Task: estimate the HSE result for Ni2AuIn (space group P4/mmm).
Answer: cell volume 57.51 Å³ and number of formula units Z 1

Q: What does r²SCAN+rVV10 give for rock-salt ScS (space group Fm-3m)?
A: The volume of the conventional unit cell is 140.0 Å³ and the number of atoms in the cell is 8.

Q: What does PBE+U give for orthorhombic Cu1 Eu1 S3 Tm1 (space group Cmcm)?
A: The conventional cell volume (Z = 4) is 511.4 Å³.

Task: estimate the HSE result for tetragonal O4 Pt1 Sn1 (space group I4_1md).
Answer: unit cell volume 272.5 Å³ and number of formula units Z 4

Task: estimate the r²SCAN result for tetragonal Pt3 Sb1 (space group I4/mmm).
Answer: cell volume (Z = 4) 269.0 Å³

Q: What does PET-OMat-S (machine-learned potential) give for tetragonal As1 Sb1 Sr4 (space group P4/mmm)?
A: The cell volume V (6 atoms) is 224.0 Å³ and the volume per atom is 37.34 Å³.

Q: What does PET-MAD-S 1.6 (machine-learned potential) give for antiperovskite Lu3AlC?
A: The unit cell volume is 103.4 Å³ and the number of formula units Z is 1.

Task: estimate the GGA-PBEsol result for antifluorite Li2Se (space group Fm-3m).
Answer: unit cell volume (Z = 4) 210.3 Å³

Task: estimate the r²SCAN+D3(BJ) result for rhombohedral Cd3 Se2 Te3 Zn2 (space group R3m).
Answer: unit-cell volume (hexagonal axes, 30 atoms) 882.4 Å³ and volume per atom 29.41 Å³

Q: What does vdW-DF3-opt2 give for tetragonal As1 B1 Si2 (space group I-42d)?
A: The cell volume (16 atoms) is 262.8 Å³.

Q: What does GGA-PBEsol give for Zr5CuSn3 (space group P63/mcm)?
A: The unit cell volume is 369.4 Å³, the number of formula units Z is 2 and the volume per atom is 20.52 Å³.

Task: estimate the GGA-PBEsol result for Mg2ScWSO5 (space group P1).
Answer: cell volume (10 atoms) 122.4 Å³

Task: estimate the r²SCAN+D3(BJ) result for trigonal Cd1 Mg1 Te6 Zn4 (space group P3m1).
Answer: unit-cell volume (12 atoms) 359.4 Å³

Task: estimate the r²SCAN+rVV10 result for rhombohedral F6 Hf1 Zn1 (space group R-3).
Answer: unit cell volume (hexagonal axes, Z = 3) 318.5 Å³

Task: estimate the PBEsol+U result for CdHg2Zn3Te6 (space group P3m1).
Answer: unit cell volume (12 atoms) 372.1 Å³

Task: estimate the MACE-MPA-0 (machine-learned potential) result for hexagonal Pd1 Se1 (space group P6_3/mmc).
Answer: unit cell volume 76.53 Å³ and number of atoms in the cell 4

Q: What does AM05 give for wurtzite AlP (space group P63mc)?
A: The conventional cell volume (4 atoms) is 82.97 Å³.

Task: estimate the PBEsol0 result for rhombohedral Cr1 Rb1 S2 (space group R3m).
Answer: cell volume (hexagonal axes) 250.1 Å³ and number of formula units Z 3

Task: estimate the PET-OMAD-S (machine-learned potential) result for hexagonal Pt1 Sb1 Sr1 (space group P6_3/mmc).
Answer: unit-cell volume 158.2 Å³ and number of atoms in the cell 6

Q: What does r²SCAN give for tetragonal Ge1 N2 Zr1 (space group P4/mmm)?
A: The cell volume (4 atoms) is 48.26 Å³ and the volume per atom is 12.07 Å³.

Q: What does GGA-PBE give for orthorhombic Co1 Fe1 Ni2 (space group Pmm2)?
A: The cell volume is 44.33 Å³, the number of atoms in the cell is 4 and the volume per atom is 11.08 Å³.

Q: What does r²SCAN+rVV10 give for monoclinic Cs1 O1 Tl1 (space group C2/m)?
A: The volume of the conventional unit cell is 329.2 Å³ and the number of atoms in the cell is 12.

Q: What does GGA-PBEsol give for tetragonal S1 Se1 Zn2 (space group P-4m2)?
A: The unit cell volume (4 atoms) is 82.95 Å³ and the volume per atom is 20.74 Å³.

Q: What does r²SCAN give for orthorhombic C2 Si2 Ta1 Ti3 (space group Pmm2)?
A: The cell volume is 110.7 Å³ and the number of formula units Z is 1.